{"formula": "(10-17)-oriented scandium triiodide surface", "sg": "R-3", "xc": "r2SCAN+rVV10", "surface energy σ [J/m²]": 0.20}
{"formula": "Ag2InGaTe4", "sg": "I-4", "case": "H in an interstitial position, in the growth that favours it most", "xc": "r2SCAN+rVV10 with HSE06 band edges", "formation energy with the Fermi level at midgap [eV]": 1.76}
{"formula": "Sc4TiCo5", "sg": "P4/mmm", "xc": "r²SCAN", "remark": "metallic, and in good metals electrons carry most of the heat", "ratio of bulk modulus to shear modulus": 1.56, "longitudinal wave speed c_L [km s⁻¹]": 5.96, "transverse sound velocity [km s⁻¹]": 3.50, "v_m [km s⁻¹]": 3.88, "Debye temp. [K]": 468, "κ_min [W/m·K]": 1.2}
{"formula": "TiVSnS6", "sg": "R3", "case": "sheet, 2 layers", "xc": "r2SCAN+rVV10", "remark": "doubtful: the cells may differ in a second way, such as a distortion that only some of them made, so their differences needn't come from the stated change", "workfunction [eV]": 5.93}
{"formula": "a-SbSe (atomic ratio Sb:Se = 23:77)", "xc": "r2SCAN+rVV10", "remark": "a learned potential made the glass", "average Z*(Sb) [e]": 3.14, "average Z*(Se) [e]": -0.92}
{"formula": "Cs2LiRhF6", "sg": "P-3m1", "xc": "DSH", "calculated band gap [eV]": 8.95}
{"formula": "Pd2PtCdIn2", "sg": "Pmc21", "xc": "GGA-PBEsol", "magnetic moment per atom [μ_B/atom]": 0.00}
{"formula": "Be3HgS3Se", "sg": "R3m", "xc": "GGA-PBEsol", "lowest ω_opt(Γ) (< 0 if imaginary) [cm⁻¹]": 15.25}
{"formula": "ZrRu5Ga4", "sg": "P4/mmm", "xc": "r²SCAN", "shear modulus G [GPa]": 96.3, "modulus of elasticity [GPa]": 251, "Poisson's ratio ν": 0.30, "volumetric mass density [g/cm³]": 10.2, "incompressibility K [GPa]": 214, "A_U": 0.02}
{"formula": "Mn2PtIn3", "sg": "P4/mmm", "case": "on the lattice of Mn2NiIn3", "xc": "PBEsol+DMFT", "largest paramagnetic-state d-shell local moment at long times [μB]": 3.314, "largest instantaneous d-shell moment m_inst [μB]": 3.495}
{"formula": "La4Zn2O", "sg": "I4/mmm", "xc": "r²SCAN", "avg. Im ε_inter for λ from 800 to 2500 nm": 32}
{"formula": "Na2Zn3(SeO3)4", "sg": "C2/c", "xc": "r2SCAN0", "unit cell dimension a [Å]": 12.179, "lattice parameter b [Å]": 6.684, "c [Å]": 14.484, "β angle [degrees]": 90.09}
{"formula": "orthorhombic SrNbO3 (010)/hexagonal Cr2AlC (0001) stack", "xc": "r2SCAN+rVV10", "work of separation (WoS) [J/m²]": 3.34, "shortest interatomic distance across the interface [Å]": 1.98, "contact potential difference Φ(film) − Φ(substrate) [eV]": -2.50}
{"formula": "La5Si3O", "sg": "I4/mcm", "xc": "r²SCAN", "percent expansion of the a axis for 1% volume expansion": 0.35, "percentage lattice strain Δc/c at 1% volume dilatation": 0.29}
{"formula": "LiSr2SiO4F", "sg": "P21/m", "case": "holes in the valence band", "xc": "HSE06 + spin-orbit coupling", "Seebeck coefficient S at T = 600 K and doping concentration 1e+18 cm⁻³ [uV/K]": 754, "Seebeck coefficient S at T = 600 K and doping concentration 1e+19 cm⁻³ [uV/K]": 556, "Seebeck coefficient S at T = 600 K and doping concentration 1e+20 cm⁻³ [uV/K]": 359, "Seebeck coefficient S at T = 600 K and doping concentration 1e+21 cm⁻³ [uV/K]": 173}
{"formula": "Cs3Mo2N5", "sg": "R-3c", "case": "temperature: 300", "xc": "Boltzmann equation in PET-MAD, on a structure that the potential relaxed and DFT didn't", "mean LTC at 300 K (phonon Boltzmann equation, machine-learned force field) [W/m·K]": 0.81, "largest principal value of the lattice thermal conductivity tensor at 300 K (machine learning interatomic potential, phonon BTE) [W/m·K]": 1.21, "lattice contribution to the thermal conductivity at 300 K, minimized over direction (Boltzmann equation, ML interatomic potential) [W/m·K]": 0.62, "ratio of largest to smallest principal lattice thermal conductivity at 300 K from the phonon Boltzmann equation with a machine-learnt potential": 1.97, "isotropic average of κ_l at 300 K in the absence of isotopic disorder (MLFF-based Boltzmann transport calculation) [W/m·K]": 0.81, "average fractional linewidth Γ/ω at T = 300 K from the phonon BTE with an ML potential [%]": 7.42}